With HSE06+D3, we obtain for rhombohedral AlFBrI (R3m) a theoretical band gap of 1.8 eV.
With r²SCAN+SOC, we obtain for the (010) surface of orthorhombic scandium telluride (Sc2Te3) (Immm) (thickness t = 8.7 Å) (remark: doubtful: it includes the strain energy of another functional's geometry) a surface energy γ of 0.3 J/m².
Calculations on Ag2HgGeTe4 (Pmn21) with MACE-MPA-0 (machine-learned potential) yield a volume per atom of 34 Å³/atom.
Calculations on K3Pm3NpS8 (R-3m) with r²SCAN+rVV10 shifted to the HSE06 gap yield a long-wavelength limit of the optical refractive index n∞ of 2.05, an ion-clamped dielectric constant of 4.21, a refractive index at 589 nm of 2.12, a birefringence in the long-wavelength limit of 0.140, a 589 nm birefringence of 0.164 and an Abbe coefficient of 22.
With r²SCAN+rVV10 shifted to the HSE06 gap, we obtain for tetragonal C6H2Ag2N2O4 (P43) a long-wavelength limit of the optical refractive index n∞ of 2.00, an ion-clamped dielectric constant of 3.99, a refractive index at 589 nm of 2.08, a birefringence in the long-wavelength limit of 0.248, a 589 nm birefringence of 0.292 and an Abbe coefficient of 14.
With r²SCAN, we obtain for monoclinic Ni-Ru-Rh compound Ni8RuRh2 (C2/m) a volume per atom of 12 Å³/atom.
With HSE, we obtain for orthorhombic DySBr (Pmmn) (remark: 4f levels left out) a theoretical single-layer band gap of 3.92 eV.
With r²SCAN+rVV10, we obtain for defect chalcopyrite CdAl2Se4 (I-4) an occupation n_4d per Cd atom of 10, an occupied Cd 4d band center relative to the valence band maximum of -7.58 eV, an occupation n_3p per Al atom of 1.7, an occupation n_4p per Se atom of 4.7 and an occupied Se 4p band center relative to the valence band maximum of -1.87 eV.
With r²SCAN + SOC, we obtain for holes in Sr7H12Cl2 (P-6) a maximum power factor divided by relaxation time at 300 K of 12 ×10¹⁰ W/(m K² s), a maximum power factor divided by relaxation time at 600 K of 21 ×10¹⁰ W/(m K² s) and a maximum power factor divided by relaxation time at 900 K of 27 ×10¹⁰ W/(m K² s).
With r²SCAN, we obtain for hexagonal Al(IO3)3 (P63) an incompressibility of 40 GPa.
With HSE, we obtain for tetragonal Ba8As5I (I-4) a theoretical direct band gap of 1.67 eV, a theoretical energy gap including spin-orbit interaction of 1.60 eV and a theoretical smallest direct gap including spin–orbit coupling (SOC) of 1.60 eV.
With GGA-PBEsol, we obtain for rhombohedral lanthanum yttrium oxide (LaY3O6) (R3) a lowest optical phonon frequency at Γ (imaginary shown as negative) of 129.4 cm^-1, a mean clamped-ion dielectric constant of 4.364, a direction-averaged n(0) of 2.089 and an extraordinary minus ordinary refractive index of -0.055.